{"compound": "normal spinel Ga2MnO4", "method": "r²SCAN+U", "separation of the two highest valence bands in the VBM spin channel [eV]": 0.00}
{"compound": "La2Ti3O9", "space_group": "Pmmm", "method": "DFT-r2SCAN", "mass density [g/cc]": 5.35, "ΔE vs. competing phases [meV atom⁻¹]": 25, "cohesive energy [eV atom⁻¹]": 6.94}
{"compound": "Ti4Nb3Mo2", "space_group": "P-1", "system": "(023) surface", "method": "DFT-r2SCAN", "γ_surf [J m⁻²]": 2.3}
{"compound": "Sn4Ir6La", "space_group": "P-6m2, hexagonal", "method": "DFT-r2SCAN", "computed band gap with SOC [eV]": 0.00}
{"compound": "Mn2CrSe4", "space_group": "P-1", "method": "DFT-HSE06", "computed band gap Eg [eV]": 0.0}
{"compound": "Fe3MnTi4", "space_group": "P4/mmm, tetragonal", "method": "DFT-r2SCAN", "D(EF) [per eV per atom]": 0.34}
{"compound": "AcCl3", "space_group": "P63/m, hexagonal", "system": "Hf_Ac defect", "method": "r²SCAN+rVV10 with HSE06 band edges", "remark": "further charges may be stable", "PL FWHM (300 K, hole capture, initial charge 0) [eV]": 0.48}
{"compound": "Dy2PmTl3S6", "space_group": "C2/m, monoclinic", "method": "r²SCAN+rVV10", "sulfur 3p band centre (filled states only, valence band top at zero) [eV]": -2.57}
{"compound": "Li4SBr2", "space_group": "P4122, tetragonal", "method": "DFT-r2SCAN", "atomic volume [Å^3/atom]": 22}
{"compound": "NdAgRbCl5", "space_group": "C2/c, monoclinic", "method": "r²SCAN+rVV10 shifted to the HSE06 gap", "refractive index n for 589 nm light polarised at 30° to the c axis": 1.72, "refractive index at 589 nm in a direction 47° from the a axis": 1.75, "index of refraction for b-polarized light (589 nm)": 1.76}
{"compound": "Y6Pd3In22Sn2", "space_group": "P2", "system": "middle pair", "method": "r²SCAN+SOC", "remark": "doubtful: it includes the strain energy of another functional's geometry", "pair interaction energy (negative = attractive) [eV]": 0.267}
{"compound": "Pr4As3", "space_group": "I-43d, cubic", "method": "r²SCAN+rVV10", "first-neighbor distance r(Pr–As) [angstrom]": 2.98}